Computed values

crystal  symmetry  case  theory  result
CdMg2S3  Cmc21  temperature: 600, bands: hse06, carriers: electrons, doping: 19  AMSET without the carriers' screening of phonons (r2SCAN's bands fitted to HSE06's, with spin-orbit coupling)  Seebeck coefficient with 10¹⁹ electrons per cm³ at 600 K by AMSET -217 μV/K; peak power factor with electrons at 600 K by AMSET 2.8 μW/(cm K²); peak power factor with electrons at 600 K by AMSET along the best axis 2.9 μW/(cm K²); ratio of the best axis's peak power factor with electrons at 600 K by AMSET to the worst axis's at that doping 1.1; peak figure of merit with electrons at 600 K for an assumed lattice 0.14
NPt2Ta3  P4132  -  r2SCAN meta-GGA  field gradient Vzz (Ta) 14.7 ×10²¹ V/m²; field gradient's asymmetry (Ta) 0.44; quadrupole coupling size (Ta) 1130 MHz; highest NQR line (Ta) 237 MHz; field gradient Vzz (N) 0.88 ×10²¹ V/m²; field gradient's asymmetry (N) 0.00
NbO2 (100) [I41/a]/MgB7 (011) [Imma] heterojunction  -  -  r2SCAN+rVV10 with HSE06 band edges  valence offset (film less substrate) -0.0615 eV; conduction offset (film less substrate) -0.698 eV
ZrRu3B  Pm-3m  -  r2SCAN meta-GGA  nearest neighbours (Ru–B) 2.05 Å; nearest neighbours (Zr–Ru) 2.90 Å
wolframite InTaO4  P2/c  N on O's site, site 4g at 0.29 0.4 0.06, in the growth that favours it most  r2SCAN with HSE06 band edges  formation energy with Fermi level at valence band top (charge +2) -0.63 eV; formation energy with Fermi level at valence band top (charge 0) 2.62 eV; formation energy with Fermi level at valence band top (charge -1) 4.87 eV
Cs2O2Sn  P-1  -  r2SCAN meta-GGA  hole mass (harmonic mean over directions) 1.428 m_e
Na4NpO4(OH)3·2H2O  P-1  -  HSE06 hybrid DFT  electronic permittivity 2.44; refractive index 1.56; birefringence 0.055; reflectance below the gap 0.048; electronic polarisability 17.8 Å³ per formula unit
YBi2O4I  P4/mmm  at 600 K  r2SCAN meta-GGA  cubic forces at classical thermal displacements percent of harmonic 22; four phonon percent of heat carrying phonons scattering 19; tunnelling percent of conductivity 11